Computed values

At the r2SCAN level, YRhIn in P-62m (remark: has imaginary modes; without LO-TO splitting) shows a highest Γ-point phonon frequency of 184 cm⁻¹. According to PBEsol, TiSi2-type titanium digermanide (-1.5% strain applied along the [001] axis) (remark: without LO-TO splitting) has a highest Γ-point phonon frequency of 336 cm⁻¹. At the HSE06 level, In4NP2Sb in P-4m2 (remark: without LO-TO splitting) shows a highest Γ-point phonon frequency of 392 cm⁻¹. At the r2SCAN level, Hf3ZrO8 in P1 (remark: without LO-TO splitting) shows a highest Γ-point phonon frequency of 737 cm⁻¹. At the r2SCAN level, LuTeCl in P4/nmm (at the lattice parameters of CeTeCl) (remark: without LO-TO splitting) shows a highest Γ-point phonon frequency of 232 cm⁻¹. At the PBEsol level, Mg2Cu in Fm-3m (remark: without LO-TO splitting) shows a highest Γ-point phonon frequency of 246 cm⁻¹. At the PET-OMat-S (machine-learned potential) level, Li7O2I3 in I4/mmm (remark: without LO-TO splitting) shows a highest Γ-point phonon frequency of 588 cm⁻¹. According to r2SCAN, hexagonal BaVSe3 in P63/mmc (remark: has imaginary modes; without LO-TO splitting) has a highest Γ-point phonon frequency of 327 cm⁻¹. At the HSE06 level, YGa in Cmcm (remark: without LO-TO splitting) shows a highest Γ-point phonon frequency of 208 cm⁻¹. At the r2SCAN level, CuPt-ordered Ga0.5Al0.5As (at p = 1.5 GPa) (remark: without LO-TO splitting) shows a highest Γ-point phonon frequency of 372 cm⁻¹. At the HSE06 level, CaHOBr in P63mc (remark: without LO-TO splitting) shows a highest Γ-point phonon frequency of 3780 cm⁻¹. At the PET-OMAD-S (machine-learned potential) level, RuPdInGa in Pmmm (remark: without LO-TO splitting) shows a highest Γ-point phonon frequency of 237 cm⁻¹.